Cd3ZnO4 (Pmn21); r2SCAN shifted to the HSE06 gap; calculated absorption edge offset above E_g 0.00 eV; direct absorption edge (α = 10 μm⁻¹) 1.81 eV; direct optical absorption coefficient α at λ = 589 nm 12 per μm; ideal PCE at 0.5 μm absorber thickness (direct transitions only) 32.9 %
MgO (Pm-3m), at 12 GPa; HSE06; lattice parameter a 2.562 Å; ρ 3.978 g/cm3; mean NN distance 2.219 Å; shortest bond length from Mg to its first coordination sphere 2.219 Å; d_max from Mg to its first coordination shell 2.219 Å; volumetric change -6.376 %; vs experiment: MgO (Fm-3m) at ambient pressure: density = 3.58 g/cm³ (Irtran 5)
Ti4RuRh3 (P4/mmm); r²SCAN; bare plasma frequency ω_pl 5.01 eV; root-mean-square Fermi velocity 3.84 ×10⁵ m/s; ρλ 7.89 ×10⁻¹⁶ Ω m²; minimum plasma frequency 3.94 eV; maximum plasma energy ħω_p 5.47 eV; ρλ product along the best axis 6.57 ×10⁻¹⁶ Ω m²
Cd4STe3 (P3m1); vdW-DF-cx; V/N 31.8 Å^3/atom
K2NiF4-type Ca2SiO4; PBEsol (remark: without LO-TO splitting); ω_max(Γ) 738 cm^-1
PdAuBi (I4mm); r²SCAN; nearest-neighbour bond length d(Au–Bi) 2.84 Å; nearest-neighbour bond length d(Pd–Au) 2.96 Å
MgAgCl3 (R-3); r²SCAN; V/N 22.3 Å^3/atom
GaS (0001) grown on YVO4 (100); r2SCAN+rVV10; separation work 0.319 J m⁻²; shortest nearest-neighbour distance across the interface 2.93 Å; interface dipole Δ -0.105 eV
Ce2Rh3Be (R-3m); r²SCAN; bare plasma frequency ω_pl 2.96 eV; root-mean-square Fermi velocity 2.80 ×10⁵ m/s; ρλ 18.0 ×10⁻¹⁶ Ω m²; minimum plasma frequency 2.59 eV; maximum plasma energy ħω_p 3.58 eV; ρλ product along the best axis 12.7 ×10⁻¹⁶ Ω m²
Cu2BrI, sheet; HSEsol (remark: doubtful); electron affinity (EA) 3.11 eV
Cs2NaCo(CN)6 (P21/c); r²SCAN; occupation n_5p per Cs atom 6.0; Cs 5p-band center vs. VBM (occupied states) -6.09 eV; occupation n_3d per Co atom 7.6; Co 3d-band center vs. VBM (occupied states) -1.53 eV; occupation n_2p per C atom 2.5; C 2p-band center vs. VBM (occupied states) -2.72 eV
Zn2TeSe (Cm), electrons; r2SCAN + spin-orbit coupling; thermoelectric power at 900 K and a carrier density of 1e+18 cm⁻³ -378 uV/K; thermoelectric power at 900 K and a carrier density of 1e+19 cm⁻³ -194 uV/K; thermoelectric power at 900 K and a carrier density of 1e+20 cm⁻³ -89 uV/K